First-principles data

## Sn2ZnAs3 in Cc, No. 9
r2SCAN+rVV10 results
states at the Fermi level: 0.34 per eV per atom

## Sn4IrRh3Ba2 in P-4m2, No. 115
r²SCAN results
states at the Fermi level: 0.60 per eV per atom

## RhMg2Ge2 in C2/m, No. 12
r²SCAN results
states at the Fermi level: 0.26 per eV per atom

## MnYBa2Te5 in Cmc21, No. 36
r2SCAN+rVV10 results
states at the Fermi level: 0.33 per eV per atom

## Ir2CeB2 in Fddd, No. 70
r²SCAN results
states at the Fermi level: 0.53 per eV per atom

## NiCo2Ca4C5 in C2/m, No. 12
r²SCAN results
states at the Fermi level: 0.33 per eV per atom

## Au10AgBa in Pmmm, No. 47
r²SCAN results
states at the Fermi level: 0.24 per eV per atom

## Al10Ag2La in Fmmm, No. 69
r²SCAN results
states at the Fermi level: 0.35 per eV per atom

## Mn24Ta5 in I-43m, No. 217
r²SCAN results
states at the Fermi level: 0.73 per eV per atom

## Al12Zn7Ag in R-3, No. 148
r²SCAN results
states at the Fermi level: 0.39 per eV per atom

## TiNiTe2 in Pmna, No. 53
r2SCAN+rVV10 results
states at the Fermi level: 0.23 per eV per atom

## Ni2CoSi in P4/mmm
r²SCAN results
states at the Fermi level: 0.32 per eV per atom

## AlGa2Mg4 in P-1, No. 2
r²SCAN results
states at the Fermi level: 0.35 per eV per atom

## Co6P7O24 in P21/m, No. 11
r2SCAN+U results
states at the Fermi level: 0.16 per eV per atom

## CsEuFeO3 in Cmcm
r2SCAN+U results
states at the Fermi level: 0.42 per eV per atom

## PaPb2Ba3O9 in P-3m1, No. 164
r²SCAN results
states at the Fermi level: 0.13 per eV per atom